{"formula": "cubic Au (110)/rhombohedral KSmS2 (10-14)", "xc": "r2SCAN+rVV10 with HSE06 band edges", "remark": "this method failed a lab check: a barrier's change between two metals on one substrate; 4f levels left out", "electron barrier [eV]": 0.990, "hole barrier [eV]": 2.10}
{"formula": "CsRb2Sb2Br9", "sg": "P-3m1, no. 164", "xc": "r2SCAN+rVV10", "energy of formation [eV/atom]": -1.30}
{"formula": "AuCu2NiSn2", "sg": "C2/m, no. 12", "case": "(100) surface, film 6.5 angstroms in thickness", "xc": "HSE03", "calculated band gap [eV]": 0.00}
{"formula": "Ge2Sn3C3", "sg": "Pm, no. 6", "xc": "HSE", "calculated band gap [eV]": 0.00}
{"formula": "ordered Mg2.5Zn0.5PdIn", "sg": "P4/mbm, no. 127", "xc": "r²SCAN", "permittivity at 633 nm (ε1)": -24, "permittivity at 633 nm (ε2)": 15}
{"formula": "Hg3Tl6SeS2", "sg": "C2/m, no. 12", "xc": "r2SCAN+rVV10", "band centre from the Fermi level (filled shells, Se 4p) [eV]": -2.71, "electrons per atom (filled shells, S 3p)": 4.5, "band centre from the Fermi level (filled shells, S 3p) [eV]": -2.96}
{"formula": "marcasite iron disulphide", "xc": "r²SCAN", "highest polar longitudinal frequency [cm-1]": 456}
{"formula": "corkite (PbFe3(PO4)(SO4)(OH)6)", "case": "at T = 300 K", "xc": "r2SCAN+U", "lattice thermal conductivity [W/(m K)]": 1.1, "isotopically pure lattice thermal conductivity [W/(m K)]": 1.1, "lattice thermal conductivity in 100 nm grains [W/(m K)]": 1.0, "lattice thermal diffusivity [mm²/s]": 0.43, "isochoric heat capacity [MJ/(m³ K)]": 2.47}
{"formula": "Y3Fe2Al3O12 garnet", "case": "at T = 600 K", "xc": "r2SCAN+U", "median free path (heat carriers) [nm]": 34, "median speed (heat carriers) [km/s]": 4.1, "median lifetime (heat carriers) [ps]": 7.4}
{"formula": "CaAu2GeS2Se2", "sg": "C2", "xc": "HSE06+D3", "calculated smallest direct gap [eV]": 2.208, "hole mass (harmonic mean over directions) [m_e]": 0.570}
{"formula": "KCu3Te2", "sg": "C2/m", "xc": "r²SCAN", "gap slope with pressure [meV/GPa]": 78.8, "calculated gap slope with log volume [eV]": -2.60, "calculated least direct gap slope with log volume [eV]": -2.77, "hydrostatic bulk modulus [GPa]": 33.0}
{"formula": "CuCdF6", "sg": "R-3, no. 148", "xc": "r²SCAN", "electrons per atom (filled shells, Cu 3d)": 8.6, "band centre from the Fermi level (filled shells, Cu 3d) [eV]": -4.29, "electrons per atom (filled shells, Cd 4d)": 9.9, "band centre from the Fermi level (filled shells, Cd 4d) [eV]": -5.36, "electrons per atom (filled shells, F 2p)": 5.6, "band centre from the Fermi level (filled shells, F 2p) [eV]": -2.38}
{"formula": "Cu2MgSiTeSe3", "sg": "Cm, no. 8", "case": "Al_Si center, in the growth environment that most promotes this defect", "xc": "r2SCAN with HSE06 band edges", "formation energy with Fermi level at valence band top (charge 0) [eV]": 0.91, "formation energy with Fermi level at valence band top (charge -1) [eV]": 0.99}
{"formula": "WMo2Se6", "sg": "Cm, no. 8", "case": "isolated sheet, layer count 2", "xc": "rev-vdW-DF2", "remark": "doubtful", "surface ionization energy [eV]": 5.27}
{"formula": "magnesium monoxide", "sg": "Ibam, no. 72", "case": "at T = 300 K", "xc": "r²SCAN", "lattice thermal conductivity [W/(m K)]": 40, "isotopically pure lattice thermal conductivity [W/(m K)]": 41, "lattice thermal conductivity in 100 nm grains [W/(m K)]": 20, "lattice thermal diffusivity [mm²/s]": 15, "isochoric heat capacity [MJ/(m³ K)]": 2.67, "heat capacity weighted anharmonic linewidth percent of frequency": 0.77, "experiment": "MgO (Fm-3m): thermal conductivity = 36 W/(m K) (approximate value)"}
{"formula": "CsNaLi4Bi2", "sg": "P3m1", "xc": "PBEsol+SOC", "remark": "doubtful: it includes the strain energy of another functional's geometry", "energy of formation [eV/atom]": -0.44}